Simulation summary

compound  space group  method  remark  result
Pd2Co3  I4/mmm  r2SCAN  -  total magnetic moment per formula unit 6.33 μB
L12 Co3Pt  -  AM05  -  magnetic moment 5.55 μB per formula unit
CeCu2BiO2Se2  P4mm  PBEsol+U  another spin order may be lower  total spin moment 0.90 μB/formula unit
SrPdFeBi2  F222  MS-B86bl  -  net magnetic moment per f.u. 0.00 μB
Fe2PtNi9  Cmmm  PBEsol  another spin order may be lower  total magnetic moment 11.48 μB/formula unit
Sr3B2N4  Pm-3m  r2SCAN  -  magnetic moment 0.00 μB/formula unit
Sr2MnZnO2SeS  P3m1  SOGGA  another spin order may be lower  magnetic moment 5.00 μB/formula unit
PtZnSn  F-43m  PBEsol  -  total magnetic moment 0.00 μB per formula unit
BaCa2(AsO4)2  R-3  r2SCAN  -  magnetic moment 0.00 μB/formula unit
LiZnSb  F-43m  r2SCAN  -  total magnetic moment 0.00 μB/formula unit
Cu2BeGeTe4  I-4  HSE06  -  net magnetic moment 0.00 μB per formula unit
Rb2TlAuS2  Cc  r2SCAN+rVV10  -  total spin moment 0.00 μB/formula unit
Sr3Nb4O12  Cmmm  r2SCAN  -  net moment 0.00 μB/formula unit
CaPdZnP2  I-4m2  r2SCAN  -  total spin moment per formula unit 0.00 μB
NaIn4As3  R-3m  r2SCAN+rVV10  -  magnetic moment 0.00 μB per formula unit
Pd3FeAg2  P4/mmm  WC  another spin order may be lower  magnetic moment per formula unit 3.76 μB
Th4Pd15Tl  P4/mmm  r2SCAN  -  net magnetic moment 0.00 μB per formula unit
Ba3Sr12In  P4/mmm  r2SCAN  -  net magnetic moment 0.00 μB per formula unit
TiCuGe2  P-3m1  r2SCAN  -  total spin moment per formula unit 0.00 μB
FeIr3Pd3  Cm  HSE06  not the ground state  total magnetic moment 5.52 μB per formula unit
lead(II) sulfate (PbSO4)  I41/a  r2SCAN+rVV10  -  total magnetic moment 0.00 μB per formula unit
Fe2Ge  P63/mmc  PBEsol  another spin order may be lower  magnetic moment 3.50 μB per formula unit
WSi2N4  R-3m  r2SCAN  -  magnetic moment 0.00 μB per formula unit
CaMgSi  I4/mmm  r2SCAN  -  net moment per formula unit 0.00 μB